Calculated properties

Calculations on tetragonal TlWO3 [I41/a] with r²SCAN+U, by a search for non-collinear orders yield a total magnetic moment allowing for noncollinear order of 0.87 μB per formula unit.